First-principles data

glassy Zn/Al-doped In₂O₃ (11 cation % Zn and 9 cation % Al) was studied in r²SCAN+rVV10 (remark: a learned potential made the glass), where its gravimetric density equals 6.502 g cm⁻³, its Young modulus equals 113.138 GPa, its average coordination number of the cations equals 5.370, its average bond distance equals 2.115 Å and its formation energy per atom (E_form) equals -1.891 eV/atom.